Task: estimate the r²SCAN result for cubic intermetallic ScMg16Al12 (I-43m).
Answer: Fermi-level DOS projected onto Sc 3d orbitals (per eV per Sc atom) 0.83 and Fermi-level DOS projected onto Al 3p orbitals (per eV per Al atom) 0.31

Q: What does r²SCAN give for triclinic intermetallic NiPd8Au2 (P-1)?
A: The Fermi-level DOS projected onto Ni 3d orbitals (per eV per Ni atom) is 0.60, the Fermi-level DOS projected onto Pd 4d orbitals (per eV per Pd atom) is 0.94 and the Fermi-level DOS projected onto Au 5d orbitals (per eV per Au atom) is 0.24.

Q: What does r2SCAN+rVV10 give for tetragonal Ba2MgAu4Sb3 (barium magnesium gold antimonide) (P-4m2)?
A: The Fermi-level DOS projected onto Ba 5d orbitals (per eV per Ba atom) is 0.45, the Fermi-level DOS projected onto Au 5d orbitals (per eV per Au atom) is 0.078, the Fermi-level DOS projected onto Sb 5s orbitals (per eV per Sb atom) is 0.016 and the Fermi-level DOS projected onto Sb 5p orbitals (per eV per Sb atom) is 0.32.

Task: estimate the r²SCAN result for Sc5Re8Si12 (Amm2).
Answer: Fermi-level DOS projected onto Sc 3d orbitals (per eV per Sc atom) 0.26, Fermi-level DOS projected onto Re 5d orbitals (per eV per Re atom) 0.37 and Fermi-level DOS projected onto Si 3p orbitals (per eV per Si atom) 0.068